First-principles data

At the r²SCAN level, Dy3Os in #62 (remark: 4f levels left out) shows a calculated E_g of 0.0 eV. At the GGA-PBEsol level, In5GaNP4As in #146 (remark: doubtful: the gap is so narrow that the bands may be crossed or inverted) shows a calculated E_g of 0.0 eV. According to r²SCAN, TaS2Cl2 in #70 has a calculated E_g of 1.5 eV. According to HSE06, Ti4CoZn3 in #123 has a calculated E_g of 0.0 eV. According to HSE06, a slab cut parallel to the (001) plane of ZrMnGe (ca. 14 Å thick, in the ordered crystal's own setting) has a calculated E_g of 0.0 eV. According to HSE06, MgTiIrGa in #216 has a calculated E_g of 1.7 eV. According to r²SCAN, Fe3NiPt6 in #11 has a calculated E_g of 0.0 eV. According to HSE06, MgGa2I8 in #12 has a calculated E_g of 2.8 eV. At the HSE06 level, CdIBr2 in #2 shows a calculated E_g of 1.8 eV. According to HSE06, LuScCu2O2Se2 in P4mm (at 5 GPa) has a calculated E_g of 2.4 eV. At the HSE06 level, PtVSe4 in #8 shows a calculated E_g of 0.7 eV. At the DD-r²SCANH level, Li2ThGeSe4 in #10 shows a calculated E_g of 1.8 eV. At the GW (G0W0 from r²SCAN) level, Hf2(CN2)N2 in P-3m1 shows a calculated E_g of 3.8 eV. According to HSE06, Sr2CdH6 in #225 has a calculated E_g of 2.0 eV. At the GW (G0W0 from r²SCAN) level, topaz (Al2SiO4F2) shows a calculated E_g of 10.1 eV. According to HSE12, Na4AgI5 in #166 has a calculated E_g of 4.1 eV.